Computed values

r2SCAN+U+rVV10 shifted to the HSE06 gap run on CoOF3 (space group C2/m) finished: refractive index at 589 nm (along b) = 1.69, refractive index at 589 nm (at 4° from c) = 1.73, refractive index at 589 nm (nearly perpendicular to the bc plane) = 1.92